DFT results

At the r²SCAN level, Ba3Bi2MgO9 in P-3m1 shows an elastic constant (C11) of 219 GPa, an elastic constant (C12) of 65.3 GPa, an elastic constant (C13) of 62.3 GPa, an elastic constant (C33) of 228 GPa, an elastic constant (C44) of 71.5 GPa and an elastic constant (C14) of 5.7 GPa.
According to N12-SX, SnZn2SiO6 in #146 has a theoretical smallest direct gap of 4.259 eV.
At the r2SCAN+U level, FeLi4SbTe2O12 in #1 shows a sizes of spin moments (with spin-orbit coupling, Fe) of 3.98 μB.
According to r2SCAN+SOC, holes in LiB13C2 in #74 has a highest power factor over relaxation time (300 K) of 9.8 ×10¹⁰ W/(m K² s), a highest power factor over relaxation time (600 K) of 33 ×10¹⁰ W/(m K² s) and a highest power factor over relaxation time (900 K) of 57 ×10¹⁰ W/(m K² s).